First-principles data

When ZrNb₂WS₈ (P3m1) is calculated with PBEsol+DMFT, the computed band gap is 0.0 eV.
We ran HSE06 on KGaPH (P3m1) and found that its computed band gap is 2.8 eV.